DFT results

With r²SCAN, we obtain for O9SnW3 [P6/mmm, no. 191] a magnetic moment of 0.00 μB per formula unit. Calculations on CsIr4Al2As2 [P4/mmm] with r²SCAN yield a total magnetic moment of 0.00 μB/formula unit. With r²SCAN, we obtain for Ge2MnNiY [I-4m2, no. 119] a net magnetic moment of 3.92 μB/formula unit. With r2SCAN+rVV10, we obtain for SrSnF4 [Pcca] a total magnetic moment of 0.00 μB per formula unit. With r²SCAN, we obtain for F3Pd [R-3, no. 148] a total magnetic moment per formula unit of 1.0 μB. Calculations on Co3La2 [Cmce, no. 64] with r²SCAN (remark: other calculations of this phase find no net moment) yield a net magnetic moment per f.u. of 2.40 μB. Calculations on CrHf3Pt12 [P4/mmm, no. 123] with r²SCAN yield a total spin moment per formula unit of 3.4 μB. With DFT-LDA, we obtain for V2Sn2S5Se3 [Pm] (remark: another spin order may be lower) a total spin moment per formula unit of 1.34 μB.